| formula | symmetry | functional | remark | bulk over shear modulus | longitudinal sound speed [km/s] | transverse sound speed [km/s] | mean sound speed [km/s] | Debye temperature [K] | minimum lattice thermal conductivity [W/(m K)] |
|---|---|---|---|---|---|---|---|---|---|
| hexagonal Sc10Ga3Te3 | P-62m | r2SCAN | metallic, and in good metals electrons carry most of the heat | 1.55 | 5.42 | 3.19 | 3.54 | 378 | 0.84 |